Computed values

## monoclinic MgSeS (Cm)
DFT (PBEsol) results
remark: doubtful: it relaxed to a cell whose proportions differ from the given one's by over 8%
ω_max(Γ) of the simulation cell: 391.9 cm^-1
mixing energy relative to MgSe2 and MgS2 in the R-3m structure: 18.35 meV atom⁻¹

## HfTaAg (P4/nmm), Zr substituting for Ta, 1 in 8
HSE12s results
N(E) within ~0.4 eV of E_F: 0.698 states/eV per atom

## monoclinic NiTi2O5 (C2/c)
r2SCAN+U results
remark: without scattering by spins
κ_ph,a (300 K, r2SCAN+U BTE): 8.26 W/mK
r2SCAN+U phonon thermal conductivity in the b direction at room temperature from the Boltzmann transport equation: 8.35 W/mK
phonon thermal conductivity in the c direction at room temperature from the BTE with r2SCAN+U force constants: 9.47 W/mK
phonon thermal conductivity κ_ph in the direction where it is highest, from the Boltzmann equation with r2SCAN+U at room temperature: 9.47 W/mK
directionally averaged isotopically pure lattice thermal conductivity κ_lat at room temperature from the Boltzmann transport equation with r²SCAN+U: 8.71 W/mK

## dimolybdenum carbide (010) on CaGe2O5(010)
r2SCAN+rVV10 results
minimum interfacial distance: 1.84 angstrom
potential step due to the interface dipole: -0.88 eV

## monoclinic TiTa2Ge3Si3 (C2), (001) surface, 6.7 Å film
DFT (PBEsol) results
surface energy σ: 2.36 J m⁻²

## hexagonal Hf4SnC3 (P6_3/mmc)
DFT (PBEsol) results
N(E) within ~0.4 eV of E_F: 0.235 states/eV per atom

## tetragonal SrLa2MgN (P4/mmm)
r2SCAN+rVV10 results
shear elastic modulus: 28.5 GPa
Young's modulus: 71.7 GPa
Poisson ratio: 0.26
density: 4.71 g/cm^3
bulk modulus B: 48.7 GPa
elastic anisotropy (universal index): 0.22

## rhombohedral Hf2Nb3Pt (R-3m)
WC results
computed electronic band gap: 0.00 eV

## calcium zirconate (010)/barium stannate (100) stack
r2SCAN+rVV10 with HSE06 band edges results
band offset VBM(film) − VBM(substrate): 0.370 eV
band offset CBM(film) − CBM(substrate): 3.42 eV

## non-crystalline Hf17.1Al14.3Zr4.3O64.3
r2SCAN+rVV10 results
remark: a learned potential made the glass
amorphous limit of thermal conductivity (Cahill–Pohl) at room temperature: 1.1 W/mK
κ_min (Cahill-Pohl, high-T limit): 1.3 W/mK
longitudinal speed of sound: 5.66 km/s
transverse speed of sound: 2.95 km/s

## orthorhombic Sn2GePb5 (Imm2)
r2SCAN+SOC results
N(E) within ~0.4 eV of E_F: 0.172 states/eV per atom

## tetragonal CaLa3Si8 (P-4m2)
DFT (r2SCAN) results
unscreened intraband plasma energy: 4.05 eV
smallest principal Drude plasma energy ħω_p: 3.10 eV
lowest-energy plasmon: 14.67 eV
plasmonic figure of merit −ε′/ε″ at 633 nm: 0.19
fraction of incident sunlight absorbed by an opaque specimen: 42 %
luminous transmittance T_lum for a 10 nm thin film: 28 %

## zinc silicon arsenide (110)/InGaP2(112) [zincblende (110)] stack, fit 3
r2SCAN+rVV10 with dielectric-dependent hybrid r2SCAN band edges results
remark: not checked against measurements
band offset VBM(film) − VBM(substrate): 0.26 eV
band offset CBM(film) − CBM(substrate): 0.13 eV

## Ba2ZrTiO6 (Fm-3m), (210) surface, ending in half a plane of Ba2O2 over ZrTiO4, from the bulk band edges
DFT (r2SCAN) results
surface electron affinity: 2.38 eV

## orthorhombic TmPtGe (Pnma)
DFT (r2SCAN) results
mean atomic volume: 18.7 A^3/atom

## MgGeAs2 (I-42d), temperature: 900, carriers: electrons, doping: 19
DFT (r2SCAN) results
ratio of POP to total scattering rate for electrons in the pristine crystal at T = 900 K: 82 %
electron POP scattering rate at 900 K (undoped crystal): 66.9 per ps
n-type electrical conductivity from AMSET at a carrier density of 10¹⁹ cm⁻³ and T = 900 K: 51 S/cm
electron deformation potential: 3.1 eV
optical dielectric constant (AMSET input): 9.9

## orthorhombic TaMoN2 (Pmma)
DFT-LDA results
remark: doubtful: it includes the strain energy of another functional's geometry
formation energy per atom: -1.09 eV atom⁻¹

## monoclinic NdB3O6 (C2/c)
DFT (r2SCAN) results
c_v at 298 K: 0.518 kJ/(kg K)

## orthorhombic AuZn2 (Cmcm)
DFT (r2SCAN) results
mean Bader atomic volume of gold: 20.5 Å3
mean Bader atomic volume of zinc: 12.6 Å3

## monoclinic Cr3Se3S (Cm), at 600 K
DFT (r2SCAN) results
remark: metallic, and in good metals electrons carry most of the heat; the lattice part leaves out scattering by electrons, so may be too high
lattice heat conductivity: 2.4 W/mK
lattice thermal conductivity without isotope scattering: 2.4 W/mK
polycrystalline lattice thermal conductivity (100 nm grain size): 2.0 W/mK
lattice thermal diffusivity α_L: 1.1 mm²/s
C_V: 2.09 MJ/(m³ K)
heat-capacity-weighted anharmonic phonon linewidth as a percentage of frequency: 2.7

## Zn2OS (I-42d)
DFT (r2SCAN) results
n (E ⊥ c): 2.269
n (E ∥ c): 2.280

## cubic Fe2AlSi (Fm-3m)
MACE-MPA-0 (machine-learned potential) results
ω_max(Γ) of the simulation cell: 375.8 cm^-1

## tetragonal Ti2Pt2GaSb (I-42d), (001) surface, top layer 2 Pt, then Ti2GaSb, from the bulk band edges
hybrid DFT (HSE06) results
surface IP: 5.20 eV

## MgZnO2 (P4/mmm), at 5 GPa
PBEsol on HSE06 bands + SOC results
directionally averaged electron mobility at room temperature: 339.8 cm²/Vs
basal-plane component of the electron mobility tensor at room temperature: 341.3 cm²/Vs
μ_e along c at room temperature: 336.9 cm²/Vs